With r2SCAN+rVV10, we obtain for Hg3(BH4)2Te2 in P1 a total magnetic moment per formula unit of 0.00 μ_B.
With mBJ, we obtain for NiC2N2SeS in Cm (remark: another spin order may be lower) a total magnetic moment per formula unit of 2.00 μ_B.
Calculations on Ag2NiO2 in C2/m with r2SCAN (remark: the magnetic order is undecided) yield a total magnetic moment per formula unit of 0.00 μ_B.
Calculations on CuNbPtS4 in I-4 with r2SCAN yield a total magnetic moment per formula unit of 0.00 μ_B.
Calculations on ZrPtGe in Pnma with HSE06 yield a total magnetic moment per formula unit of 0.00 μ_B.
With LDA (VWN), we obtain for Ru2MnPt3Ni2 in Cmmm (remark: another spin order may be lower) a total magnetic moment per formula unit of 2.33 μ_B.
With LDA, we obtain for MgNiN in P4/mmm (remark: doubtful) a total magnetic moment per formula unit of 0.00 μ_B.
Calculations on BaRuPb2O6 in R-3 with BLYP (remark: another spin order may be lower) yield a total magnetic moment per formula unit of 1.97 μ_B.
With r2SCAN, we obtain for CuNi2IO6 in R3 (remark: another spin order may be lower) a total magnetic moment per formula unit of 4.08 μ_B.
With r2SCAN, we obtain for CaNdYBeO5 in Pna21 (remark: 4f moments left out) a total magnetic moment per formula unit of 0.00 μ_B.
Calculations on NbMoCo in Fmmm with r2SCAN yield a total magnetic moment per formula unit of 0.00 μ_B.
Calculations on Ir5CoAl4 in P4/mmm with r2SCAN (remark: other calculations of this phase find no net moment) yield a total magnetic moment per formula unit of 2.77 μ_B.
Calculations on Bi2CuRuO6 in P21/c with r2SCAN yield a total magnetic moment per formula unit of 0.00 μ_B.
Calculations on LaMn6Ge4P2 in Cmcm with PBE (remark: another spin order may be lower) yield a total magnetic moment per formula unit of 12.12 μ_B.
With WC, we obtain for MnAsS in Pnma (remark: not the ground state) a total magnetic moment per formula unit of 3.90 μ_B.
With r2SCAN, we obtain for Mn12Ge5 in R32 (remark: the magnetic order is undecided) a total magnetic moment per formula unit of 14.02 μ_B.
Calculations on BaPtS in P213 with r2SCAN yield a total magnetic moment per formula unit of 0.00 μ_B.
Calculations on PuCoGa in P-62m with r2SCAN yield a total magnetic moment per formula unit of 4.34 μ_B.
Calculations on double perovskite Ba2ScTaO6 in Fm-3m with r2SCAN yield a total magnetic moment per formula unit of 0.00 μ_B.
Calculations on Co3Si in Pm-3m with HSE06 yield a total magnetic moment per formula unit of 5.16 μ_B.
With r2SCAN+rVV10, we obtain for Li5Au5Sb in P3m1 a total magnetic moment per formula unit of 0.00 μ_B.
Calculations on ThBe2C2 in I4/mcm with r2SCAN yield a total magnetic moment per formula unit of 0.00 μ_B.
With r2SCAN, we obtain for AlNbN2 in P63/mmc a total magnetic moment per formula unit of 0.00 μ_B.
With r2SCAN, we obtain for In2SbTe in R-3m a total magnetic moment per formula unit of 0.00 μ_B.
Calculations on Tl2NiCl5 in I4mm with LDA (remark: another spin order may be lower) yield a total magnetic moment per formula unit of 1.00 μ_B.
Calculations on VOBr in Pmmn with r2SCAN+rVV10 yield a total magnetic moment per formula unit of 0.00 μ_B.
Calculations on Li2CoSiO4 in Pna21 with r2SCAN+U yield a total magnetic moment per formula unit of 0.00 μ_B.
With r2SCAN+U, we obtain for Mg2FeNbO6 in R3 a total magnetic moment per formula unit of 0.00 μ_B.
Calculations on BaPd2In in Pnma with LDA yield a total magnetic moment per formula unit of 0.00 μ_B.
With r2SCAN, we obtain for Ba2WO5 in Pnma a total magnetic moment per formula unit of 0.00 μ_B.
Calculations on Nb3B4 in Immm with PBEsol yield a total magnetic moment per formula unit of 0.00 μ_B.
Calculations on CaPt(CN)2 in Cmcm with r2SCAN yield a total magnetic moment per formula unit of 0.00 μ_B.